DFT results

Formula, Space group, System, Functional, Remark, Result
HgAsP, R3m, -, r2SCAN with spin–orbit coupling, "The undoped crystal's own electrons and holes change the coefficient by 10 μV/K or more up to 10¹⁸ per cm³ at 600 K and up to 10¹⁹ at 900 K, and the second set's often at heavier doping and lower temperature too. Those values, of which some even have their sign reversed, hang on the gap, and on giving electrons and holes the same relaxation time. r2SCAN usually makes a gap too narrow. HSE06 gives these bands a gap of 0.70 eV", S_undoped(300 K) -246 uV/K; S_undoped(600 K) -149 uV/K; S_undoped(900 K) -120 uV/K
Ta5Ru6Pd, Immm, -, r²SCAN, -, volume-normalised absorption cross-section of a small spherical particle in water over 400–700 nm 6.7 μm²/μm³; volume-normalised absorption cross-section of a small spherical particle in water over 700–1350 nm 3.0 μm²/μm³
BiMnO(AsO4), P-1, at a temperature of 600 K, r2SCAN+U, -, upper cut-off frequency enclosing 50% of the integrated spectral thermal conductivity κ(ω) 38 1/cm; upper cut-off frequency enclosing 90% of the integrated spectral thermal conductivity κ(ω) 177 1/cm
RbNb4Cl11, Pmma, -, r²SCAN, -, avg. Bader charge (Rb) 0.90 e; avg. Bader charge (Nb) 1.54 e; avg. Bader charge (Cl) -0.64 e
LaNiRhGa2, P4/nmm, -, r²SCAN, -, formation energy per atom -0.70 eV/atom
2H-WS2, P63/mmc, "Cl interstitial, at the defect's most favorable μ limit", r2SCAN+rVV10 with HSE06 band edges, -, formation energy with the Fermi level at midgap 3.76 eV
MgReN3, Cc, -, r²SCAN, -, formation energy per atom -0.32 eV/atom
La8CoNi2Ru, P2/m, -, r²SCAN, -, ρ × λ (worst axis) 36.1 ×10⁻¹⁶ Ω m²
SrCaAg2AsP, P-3m1, -1.5% biaxial strain parallel to (0001), SevenNet-0 (machine-learned potential), -, elastic strain energy 4.803 meV atom⁻¹; half-trace of the in-plane stress tensor (compression negative) -2.250 GPa
amorphous TiO2, -, "C on O's site, mean over sites", HSE06, this method missed its lab check; a learned potential made the glass, "vertical defect level above Ev, charge state +1 to +2 2.05 eV; vertical CTL (+1 → +2) depth from the CBM 2.20 eV; vertical defect level above Ev, charge state +1 to 0 3.95 eV; vertical CTL (+1 → 0) depth from the CBM 0.29 eV; vertical defect level above Ev, charge state 0 to +1 2.12 eV; vertical CTL (0 → +1) depth from the CBM 2.12 eV"
Cu4Mo5O17, P-1, -, r²SCAN, -, C24 4.3 GPa; C25 1.6 GPa; C26 -4.1 GPa; C34 -6.0 GPa; C35 5.6 GPa; C36 -11.1 GPa
CeHg2In3Br6, C2/m, -, r2SCAN+U, -, magnetic moment 0.08 μ_B/atom
Ru7Co, Fm-3m, -, MACE-MPA-0 (machine-learned potential), -, formation energy per atom 0.16 eV/atom
SnZn4S3Se2, Imm2, -, RS-DDH, -, calculated minimum direct band gap 2.057 eV
TlMg5Cd2AlSe8, P21/m, -, r²SCAN, -, magnetic moment 0.00 μ_B/atom
CuO, C2/m, -, r2SCAN+U, -, Cu–O nearest-neighbor distance 1.92 Å
CaMn2P2, P-3m1, -, HSE06, -, DOS spin polarization near EF 29.35 %; maximum atom-resolved spin moment 3.086 μB
TlMnCr2O8, C2/m, -, HSE06, -, calculated VBM–CBM gap 2.63 eV
MgNi6Ge6, P6/mmm, -, r²SCAN, -, formation energy per atom -0.21 eV/atom
MnNbS4, C2/m, -, r2SCAN+rVV10, -, C11 44.0 GPa; C12 17.8 GPa; C13 26.7 GPa; C22 121 GPa; C23 12.4 GPa; C33 95.3 GPa
Cd3Mn2Te5, I-4m2, at a temperature of 300 K, r2SCAN+rVV10, -, lattice heat conductivity 3.7 W/m-K; lattice thermal conductivity κl in the absence of isotopic disorder 3.8 W/m-K; κph with boundary scattering for 100 nm grains 1.9 W/m-K; phononic thermal diffusivity 3.1 mm²/s; isochoric heat capacity per unit volume 1.22 MJ/(m³ K); mode-heat-capacity-weighted average anharmonic linewidth as a percentage of frequency 1.9
C24H32Lu2O22, P-1, -, r2SCAN+rVV10 shifted to the HSE06 gap, -, refractive index extrapolated to infinite wavelength 1.72; ε∞ 2.95; index of refraction n for 589 nm light 1.76; optical anisotropy Δn in the long-wavelength limit 0.279; refractive-index anisotropy at 589 nm 0.329; Abbe no. 22
La2RhZnC, P4/mmm, -, vdW-DF2, -, lowest ω_opt(Γ) (< 0 if imaginary) 15.97 1/cm
AgZnCo2F8, Cmmm, -, r2SCAN+U, -, c-axis electron effective mass 7.7 m_0; effective electron mass in the b direction 25 m_0; electron effective mass me* along the a direction 48 m_0